Computed values

Formula; Space group; System; Functional; Result
alpha-cristobalite GaPO4; -; calculated at 300 K; r2SCAN; median phonon group velocity (heat-carrying modes) 2.8 km/s
monoclinic Mn2 Se6 V1; No. 12; calculated at 600 K; r2SCAN+rVV10; "median vg (heat carriers, highest-κ direction) 1.9 km/s; median phonon scattering time for heat-carrying modes in the direction of best heat conduction 4.8 ps"
KEuPdO3; C2/m; at 300 K; r2SCAN; "median phonon group velocity (heat-carrying modes, minimum-κ direction) 1.6 km/s; κ-weighted median phonon lifetime for transport along the least conductive direction 13 ps"
monoclinic Nb1 S4; No. 15; calculated at 600 K; r2SCAN+rVV10; "median phonon group velocity (heat-carrying modes, minimum-κ direction) 1.2 km/s; κ-weighted median phonon lifetime for transport along the least conductive direction 7.5 ps"
hexagonal Ba1 O4 Sn3; No. 190; calculated at 300 K; r2SCAN; "median phonon group velocity (heat-carrying modes, minimum-κ direction) 1.3 km/s; κ-weighted median phonon lifetime for transport along the least conductive direction 36 ps"
orthorhombic Ge1 O1; No. 29; calculated at 600 K; r2SCAN+rVV10; "median phonon group velocity (heat-carrying modes, minimum-κ direction) 1.4 km/s; κ-weighted median phonon lifetime for transport along the least conductive direction 26 ps"
tetragonal Cl1 Fe1 O3 Sr2; No. 129; calculated at 600 K; r2SCAN+U; "median vg (heat carriers, highest-κ direction) 2.4 km/s; median phonon scattering time for heat-carrying modes in the direction of best heat conduction 2.7 ps"
rhombohedral Cl8 Co1 Mg3; No. 166; calculated at 600 K; r2SCAN+U+rVV10; "median phonon group velocity (heat-carrying modes, minimum-κ direction) 1.8 km/s; κ-weighted median phonon lifetime for transport along the least conductive direction 7.6 ps"